Computed values

Compound	Space group	Method	Remark	Formation enthalpy [eV atom⁻¹]	lab value
BaHgGeS4	Ama2	r2SCAN+rVV10	-	-1.04	-
GeSe	R3̄m, No. 166	r2SCAN+rVV10	-	-0.24	GeSe (Pnma): formation enthalpy = -50.3 kJ/mol (298.15 K, fluorine combustion calorimetry)
PbCd₂SnTe₄	Pmmm, No. 47	LAK	doubtful: it includes the strain energy of another functional's geometry	-0.31	-
orthorhombic LaLuO₃	-	PBEsol	-	-3.58	-
Ba2Mg2Sb3	C2/m	r2SCAN+rVV10	-	-1.03	-
C9H7FeO4	P-1	r2SCAN+rVV10	-	-0.35	-
Ti₂NbSn	Ama2, No. 40	AM05	doubtful: it includes the strain energy of another functional's geometry	-0.31	-
TmCoC	P4₂/mmc, No. 131	r2SCAN+rVV10	-	-0.44	-
EuIr₂P₂	P3₂21, No. 154	r²SCAN	-	-1.09	-
KAu	Pm3̄m, No. 221	r²SCAN	-	-0.30	-
PdAu₂InBi	P3m1, No. 156	PBEsol	-	0.00	-
Au₅Li₄	I4/mmm, No. 139	GAM	-	-0.20	-
CsK₂Al₃F₁₂	R3̄m, No. 166	r²SCAN	-	-3.60	-
Sn3Cd2S5	C2/m	PET-MAD-S 1.6+D3(BJ) (machine-learned potential)	-	-0.61	-
C₁₈H₁₅ISn	P1̄, No. 2	r2SCAN+rVV10	-	0.03	-
beta-Cr₂N	-	r2SCAN+rVV10	-	-0.31	formation enthalpy = -30.5 kcal/mol (298 K)